Simulation summary

compound & space group & functional & lowest optical phonon frequency at Γ (imaginary shown as negative) [cm-1] \\
\hline
GaB3P4 & P-43m, cubic & GFN1-xTB (tight binding) & 131.8 \\